Within rigid-ion Morse (force field), quartz-type germanium dioxide is found to have a volume of the conventional unit cell of 149.6 Å³, a number of formula units Z of 3 and a volume per atom of 16.62 Å³.